{"formula": "ZnSnF6", "sg": "Fm-3m", "xc": "r²SCAN", "bulk over shear modulus": 2.64, "longitudinal sound speed [km/s]": 5.92, "transverse sound speed [km/s]": 2.97, "mean sound speed [km/s]": 3.33, "Debye temperature [K]": 396, "minimum lattice thermal conductivity [W/(m K)]": 1.1}
{"formula": "Sc3Ni2PdSn3", "sg": "P-62m", "xc": "r²SCAN", "remark": "metallic, and in good metals electrons carry most of the heat", "bulk over shear modulus": 2.04, "longitudinal sound speed [km/s]": 5.11, "transverse sound speed [km/s]": 2.78, "mean sound speed [km/s]": 3.10, "Debye temperature [K]": 350, "minimum lattice thermal conductivity [W/(m K)]": 0.85}
{"formula": "Sr2CoPdN", "sg": "P4/mmm", "xc": "r²SCAN", "remark": "metallic, and in good metals electrons carry most of the heat", "bulk over shear modulus": 1.94, "longitudinal sound speed [km/s]": 4.55, "transverse sound speed [km/s]": 2.52, "mean sound speed [km/s]": 2.80, "Debye temperature [K]": 305, "minimum lattice thermal conductivity [W/(m K)]": 0.71}
{"formula": "La6P5", "sg": "C2/m", "xc": "r²SCAN+rVV10", "remark": "metallic, and in good metals electrons carry most of the heat", "bulk over shear modulus": 1.64, "longitudinal sound speed [km/s]": 4.73, "transverse sound speed [km/s]": 2.74, "mean sound speed [km/s]": 3.04, "Debye temperature [K]": 293, "minimum lattice thermal conductivity [W/(m K)]": 0.59}
{"formula": "BiFeO(AsO4)", "sg": "P-1", "xc": "r²SCAN+U", "bulk over shear modulus": 2.05, "longitudinal sound speed [km/s]": 4.18, "transverse sound speed [km/s]": 2.27, "mean sound speed [km/s]": 2.53, "Debye temperature [K]": 316, "minimum lattice thermal conductivity [W/(m K)]": 0.85}
{"formula": "NdIr2Ge2", "sg": "P4/nmm", "xc": "r²SCAN", "remark": "metallic, and in good metals electrons carry most of the heat", "bulk over shear modulus": 2.90, "longitudinal sound speed [km/s]": 4.49, "transverse sound speed [km/s]": 2.18, "mean sound speed [km/s]": 2.45, "Debye temperature [K]": 277, "minimum lattice thermal conductivity [W/(m K)]": 0.71}
{"formula": "Ca4BiNTe", "sg": "Cmcm", "xc": "r²SCAN+rVV10", "bulk over shear modulus": 1.50, "longitudinal sound speed [km/s]": 4.50, "transverse sound speed [km/s]": 2.67, "mean sound speed [km/s]": 2.96, "Debye temperature [K]": 297, "minimum lattice thermal conductivity [W/(m K)]": 0.62}
{"formula": "C22H20Mn2N4O12P2", "sg": "P-1", "xc": "r²SCAN+rVV10", "bulk over shear modulus": 2.31, "longitudinal sound speed [km/s]": 4.31, "transverse sound speed [km/s]": 2.26, "mean sound speed [km/s]": 2.52, "Debye temperature [K]": 346, "minimum lattice thermal conductivity [W/(m K)]": 1.0}
{"formula": "MoI3", "sg": "P63/mcm", "xc": "r²SCAN+U+rVV10", "bulk over shear modulus": 2.00, "longitudinal sound speed [km/s]": 2.00, "transverse sound speed [km/s]": 1.09, "mean sound speed [km/s]": 1.22, "Debye temperature [K]": 108, "minimum lattice thermal conductivity [W/(m K)]": 0.21}
{"formula": "Na2In2SeS3", "sg": "C2", "xc": "r²SCAN+rVV10", "bulk over shear modulus": 3.55, "longitudinal sound speed [km/s]": 3.30, "transverse sound speed [km/s]": 1.49, "mean sound speed [km/s]": 1.68, "Debye temperature [K]": 168, "minimum lattice thermal conductivity [W/(m K)]": 0.39}
{"formula": "Sc2Ni3PtGa2", "sg": "P3m1", "xc": "r²SCAN", "remark": "metallic, and in good metals electrons carry most of the heat", "bulk over shear modulus": 2.96, "longitudinal sound speed [km/s]": 4.94, "transverse sound speed [km/s]": 2.38, "mean sound speed [km/s]": 2.68, "Debye temperature [K]": 324, "minimum lattice thermal conductivity [W/(m K)]": 0.89}
{"formula": "CoNi2", "sg": "P-3m1", "xc": "r²SCAN", "remark": "metallic, and in good metals electrons carry most of the heat", "bulk over shear modulus": 2.11, "longitudinal sound speed [km/s]": 6.24, "transverse sound speed [km/s]": 3.36, "mean sound speed [km/s]": 3.75, "Debye temperature [K]": 509, "minimum lattice thermal conductivity [W/(m K)]": 1.5}